DFT results

* La<sub>2</sub>Pd<sub>4</sub>AlGe<sub>3</sub> (P-4m2, no. 115): DFT (r2SCAN) shear modulus 38.2 GPa, Young's modulus 103 GPa, Poisson ratio 0.35, density 8.10 g/cm³, hydrostatic bulk modulus 116 GPa, universal anisotropy index 0.74
* Pb(N3)Cl (P21/m): DFT (r2SCAN) electrons per atom (filled shells, Cl 3p) 5.5, band centre from the valence band top (filled shells, Cl 3p) -2.14 eV
* BaIrO<sub>3</sub> (Pm-3m, no. 221): DFT (PBE) energy of formation -1.48 eV/atom
* Ca<sub>6</sub>Pd<sub>2</sub>Ag (Immm, no. 71): DFT (r2SCAN) volume 29.2 Å³/atom
* Ca<sub>2</sub>Rh<sub>5</sub>InGe<sub>2</sub> (P4/mbm, no. 127): DFT (r2SCAN) states at the Fermi level per eV per atom of its element (Ca 3d) 0.13, states at the Fermi level per eV per atom of its element (Rh 4d) 0.43, states at the Fermi level per eV per atom of its element (In 5s) 0.026, states at the Fermi level per eV per atom of its element (In 5p) 0.37, states at the Fermi level per eV per atom of its element (Ge 4s) 0.024, states at the Fermi level per eV per atom of its element (Ge 4p) 0.19
* LaY<sub>3</sub>Al<sub>4</sub>O<sub>12</sub> (R32, no. 155): DFT (r2SCAN) energy above hull 30 meV/atom, cohesive energy 6.84 eV/atom, density 5.68 g/cm³
* TiCrC (P-62m, no. 189), (10-10) surface, top layer Ti, then C: DFT (r2SCAN) work function 3.21 eV
* Sr<sub>2</sub>Zn<sub>3</sub>(PO<sub>4</sub>)<sub>2</sub>(TeO<sub>3</sub>)<sub>2</sub> (P2<sub>1</sub>/c, no. 14): DFT (r2SCAN) distance to the next valence band 0.00 eV